When PrScO3 (praseodymium scandium oxide) in Pnma is calculated with r2SCAN, the relative change in cell parameter a (%) for a relative volume change of 1% is 0.33, the Δb/b (%) per 1% ΔV/V is 0.37 and the % change in c per 1% change in cell volume is 0.29. When CrRh2Te4 (chromium rhodium telluride) in C2/m is calculated with r2SCAN, the relative change in cell parameter a (%) for a relative volume change of 1% is 0.54, the Δb/b (%) per 1% ΔV/V is 0.15 and the % change in c per 1% change in cell volume is 0.21. We ran r2SCAN on NdMgSi2 (neodymium magnesium silicide) in I41/amd and found that its relative change in cell parameter a (%) for a relative volume change of 1% is 0.37 and its % change in c per 1% change in cell volume is 0.26.